At the r2SCAN+U+rVV10 level, orthorhombic Ca₃FeCl₈ (C222, No. 21) shows a volume of the unit cell (Z = 2) of 663.6 Å³.
At the HSE06 level, tetragonal AgMnSe₂ (I-42d, No. 122) (remark: not the ground state; doubtful) shows a volume of the conventional unit cell of 416.9 Å³ and a number of formula units Z of 4.
At the r2SCAN level, monoclinic BaGa₃SbO₅ (Cm, No. 8) shows a unit-cell volume (Z = 12) of 2196 Å³ and a volume per atom of 18.30 Å³.
According to HSE06, hexagonal Ge₃Si₃N₈ (P-6, No. 174) has a volume of the conventional unit cell of 157.9 Å³ and a number of formula units Z of 1.